DFT results

With HISS, we obtain for V4Mn2Ir5Ru (space group I4/mmm, tetragonal) (remark: another spin order may be lower) a magnetic moment of 15.00 μB/formula unit. With DFT-r2SCAN, we obtain for SrRu2S5 (space group I4/mcm, tetragonal) a magnetic moment of 0.00 μB/formula unit. Calculations on TlAgV2O4(PO4)2 (space group P-1, triclinic) with DFT-HSE06 yield a magnetic moment per formula unit of 0.00 μB. With DFT-r2SCAN, we obtain for Sc2Ti3O9 (space group Cmc2_1, orthorhombic) a net moment per formula unit of 0.00 μB. With r2SCAN+rVV10, we obtain for NaLuMgSe3 (space group R3m, rhombohedral) a total spin moment of 0.00 μB per formula unit. With r2SCAN+SOC, we obtain for Ti2CoPb (space group F-43m) (remark: another spin order may be lower) a magnetic moment of 3.00 μB per formula unit. With HSE06+D3, we obtain for KCl (space group Cmcm, orthorhombic) a total magnetic moment per formula unit of 0.00 μB. With DFT (LDA), we obtain for FeNi6Al (space group P4/mmm) a total magnetic moment of 5.23 μB/formula unit. With DFT-r2SCAN, we obtain for CuPbAs (space group P-6m2, hexagonal) a net magnetic moment of 0.00 μB per formula unit. With DFT-PBE, we obtain for Tb2BiO2 (space group I4/mmm, tetragonal) (remark: another spin order may be lower) a net moment per formula unit of 11.86 μB. Calculations on Tm3Cu4Ge4 (space group Immm) with DFT-r2SCAN (remark: 4f moments left out) yield a total magnetic moment per formula unit of 0.00 μB. With DFT-r2SCAN, we obtain for Zr2TaWC4 (space group P6_3/mmc, hexagonal) a magnetic moment of 0.00 μB per formula unit. With r2SCAN+rVV10, we obtain for Rb2K7Cl11 (space group P2/m, monoclinic) a magnetic moment of 0.00 μB/formula unit. Calculations on CsSnO2F (space group P4/mmm, tetragonal) with DFT-r2SCAN yield a total magnetization per formula unit of 0.00 μB. Calculations on CoV (space group Pm-3m, cubic) with DFT-r2SCAN yield a total spin moment of 1.96 μB/formula unit. With r2SCAN+rVV10, we obtain for Ge3SiI6 (space group P3m1) a magnetic moment of 0.00 μB per formula unit. Calculations on Pb2RuSnO6 (space group P4/mmm) with DFT-PBEsol (remark: another spin order may be lower) yield a total spin moment of 1.30 μB/formula unit. Calculations on MnNi6Al (space group P4/mmm) with DFT-PBEsol yield a total magnetic moment per formula unit of 4.88 μB. Calculations on Tl(BF4)F2 (space group Pnma, orthorhombic) with r2SCAN+rVV10 yield a magnetic moment of 0.00 μB per formula unit. Calculations on La4RhO7 (space group C2/m) with DFT-r2SCAN yield a net magnetic moment of 1.00 μB/formula unit. Calculations on Ce2YbHfO6 (space group P2_1/c, monoclinic) with r2SCAN+U yield a magnetic moment of 2.0 μB per formula unit. Calculations on CoSnCl5F (space group P1) with DFT-PBEsol (remark: another spin order may be lower) yield a magnetic moment per formula unit of 3.00 μB. Calculations on Li2Lu4YCu3 (space group P4/mmm) with DFT-r2SCAN yield a total spin moment of 0.00 μB per formula unit. Calculations on CaMg3Pd2 (space group P6/mmm, hexagonal) with DFT-PBEsol yield a total spin moment of 0.00 μB per formula unit.